Computed values

Q: What does DFT-r2SCAN give for Cu2AgZn3 (space group P4/mmm, #123)?
A: The interband contribution to ε_2 at 3 eV is 11 and the interband contribution to ε_2 at 5 eV is 4.3.